{"formula": "FeSi0.233Ti0.767", "sg": "No. 221", "case": "chemically disordered alloy", "xc": "r²SCAN", "energy of mixing [meV/atom]": -70.5, "enthalpic interaction parameter [eV per shared site]": -0.788, "mass density [g/cm³]": 6.82, "departure of the cell volume from Vegard's law (positive if larger) [%]": 0.1}
{"formula": "Co3Pd3Pt2", "sg": "No. 65", "xc": "r²SCAN", "density of electronic states at ε_F [per eV per atom]": 0.58}
{"formula": "AsNiO6Sb", "sg": "No. 163", "case": "at 600 K", "xc": "r2SCAN+U", "third-order anharmonic force in classically sampled thermal configurations as a percent of the harmonic force": 16, "4ph percentage of the scattering rate of heat-carrying modes": 8, "percentage contribution of tunneling to thermal conductivity": 7}
{"formula": "Cd3Cu", "sg": "No. 25", "xc": "GGA-PBEsol", "bulk modulus B [GPa]": 82}
{"formula": "AcFTe", "sg": "No. 194", "xc": "r2SCAN+rVV10", "energy above hull (E_hull) [meV/atom]": 0.0, "energy of cohesion [eV atom⁻¹]": 5.58, "mass density [g/cm³]": 7.89, "heat of formation with spin-orbit effects included [eV atom⁻¹]": -3.166}
{"formula": "InMgPt", "sg": "No. 189", "xc": "r²SCAN", "bulk modulus B [GPa]": 90}
{"formula": "CoSiV", "sg": "No. 216", "xc": "r²SCAN", "effective mass of electrons [mₑ]": 0.38}
{"formula": "CCoFe2Sn", "sg": "No. 65", "xc": "r²SCAN", "net spin moment [Bohr magnetons per atom]": 0.00}
{"formula": "ordered Hg0.5Zn0.5Se", "sg": "No. 62", "xc": "r2SCAN+rVV10", "zz component of the Zn electric-field-gradient tensor in its principal axis system [×10²¹ V/m²]": 6.39, "zinc electric field gradient (EFG) asymmetry parameter": 0.44, "magnitude of e²qQ/h at the Zn site [MHz]": 18.9, "highest NQR transition frequency for Zn [MHz]": 5.47}
{"formula": "CuPdTi2", "sg": "No. 123", "case": "on the lattice of Sc2PdCu", "xc": "MGGAC", "N(E) within ~0.2 eV of E_F [states/eV per atom]": 1.039, "⟨v_F⟩ [10⁵ m/s]": 2.848, "electron spin polarization in an energy window around E_F [%]": 25.15, "largest atomic spin magnetic moment [Bohr magnetons]": 0.844}
{"formula": "BeMgSe2", "sg": "No. 122", "case": "interstitial H, in the growth that favours it most", "xc": "r2SCAN with HSE06 band edges", "ΔE_f(q = +1) with the Fermi energy at the VBM [eV]": 0.48, "ΔE_f(q = -1) with the Fermi energy at the VBM [eV]": 3.84}
{"formula": "CoHf4", "sg": "No. 87", "xc": "r²SCAN", "magnitude of e²qQ/h at the Co site [MHz]": 14.9, "highest NQR transition frequency for Co [MHz]": 2.99}
{"formula": "CuFeTi2", "sg": "No. 225", "xc": "r²SCAN", "average local spin moment of iron inside atom-centered spheres [Bohr magnetons]": 1.75}
{"formula": "Ba8NiRh2", "sg": "No. 12", "xc": "r2SCAN+rVV10", "μ_0M_s [T]": 0.010, "spin polarization P at the Fermi energy [%]": -10}
{"formula": "Si6SrY2", "sg": "No. 191", "xc": "r²SCAN", "density of electronic states at ε_F [per eV per atom]": 0.51}
{"formula": "infinite-layer CuO2Sr", "case": "at 600 K", "xc": "r²SCAN", "lattice thermal conductivity along the a axis [W/(m K)]": 5.5, "κ_L,b [W/(m K)]": 5.5, "κ_L along c [W/(m K)]": 2.9}
{"formula": "CuZrTe2", "sg": "P21/m", "xc": "r2SCAN+rVV10", "density of electronic states at ε_F [per eV per atom]": 0.35}
{"formula": "RuGe20Te2", "sg": "P-3m1", "xc": "r2SCANh", "net spin moment [Bohr magnetons per atom]": 0.00}
{"formula": "O9P2Ti2", "sg": "No. 12", "case": "at 300 K", "xc": "r²SCAN", "third-order anharmonic force in classically sampled thermal configurations as a percent of the harmonic force": 13, "4ph percentage of the scattering rate of heat-carrying modes": 16, "percentage contribution of tunneling to thermal conductivity": 13}
{"formula": "Sb(0001) on top of Mo2C(111)", "xc": "r2SCAN+rVV10", "reversible work per unit area to separate the interface into two free surfaces [J/m²]": 1.89, "contact angle θ [degrees]": 0, "film–substrate separation [Å]": 1.29}
{"formula": "szomolnokite (FeSO4·H2O)", "sg": "No. 15", "xc": "PBE+D3", "remark": "D3 may have made this false", "calculated min. direct gap [eV]": 0.49}
{"formula": "Al5Ru8Ta3", "sg": "No. 221", "xc": "r²SCAN", "bulk modulus B [GPa]": 249}
{"formula": "amorphous HfMgOxNy (Hf:Mg = 67:33, O:N = 87:13)", "xc": "r2SCAN+rVV10", "remark": "a learned potential made the glass; this method failed its lab check; its conductivities tend to be low", "thermal conductivity at 300 K from Allen-Feldman theory [W/(m K)]": 0.821, "thermal diffusivity α at 300 K [mm²/s]": 0.319}
{"formula": "Ge4NbV", "sg": "No. 12", "xc": "r²SCAN", "bulk modulus B [GPa]": 147}
{"formula": "MgGaAlS3Se", "sg": "Cc", "xc": "GGA-PBEsol", "atomic volume [Å3/atom]": 22.5}
{"formula": "AlCu2S3", "sg": "No. 44", "case": "(031)-oriented surface, outermost layer half a layer of S, subsurface Cu2Al", "xc": "r²SCAN", "averaged surface energy E_surf [J/m²]": 0.74, "mean direction-averaged surface stress (tensile positive) [N/m]": -0.8}
{"formula": "trigonal TiTe2(0001)/trigonal BaMg2Sb2(0001) interface", "xc": "r2SCAN+rVV10 with HSE06 band edges", "remark": "this method failed a lab check: a barrier's change between two metals on one substrate", "electron injection barrier [eV]": 1.26, "hole injection barrier [eV]": -0.0942}
{"formula": "O2TeV", "sg": "No. 12", "xc": "r2SCAN+U", "worst-axis ρ_0λ [×10⁻¹⁶ Ω m²]": 79.8, "current spin polarization [%]": -27}
{"formula": "FeGaHf4", "sg": "No. 124", "xc": "HSE", "formation energy [eV atom⁻¹]": -0.08}
{"formula": "amorphous In0.91Sn0.09O1.54", "xc": "r2SCAN+rVV10", "remark": "a learned potential made the glass", "Cahill-Pohl lower limit to the thermal conductivity at 300 K [W/(m K)]": 0.89, "high-temperature minimum thermal conductivity (Cahill model) [W/(m K)]": 0.99, "longitudinal sound velocity [km/s]": 4.97, "shear wave velocity [km/s]": 2.49}
{"formula": "C8H6CdClN3O3S", "sg": "P21", "xc": "r2SCAN+rVV10", "energy above hull (E_hull) [meV/atom]": 251, "energy of cohesion [eV atom⁻¹]": 4.88, "mass density [g/cm³]": 2.38}
{"formula": "LaSe6Tl3Y2", "sg": "No. 12", "xc": "HSE", "calculated energy band gap [eV]": 2.00}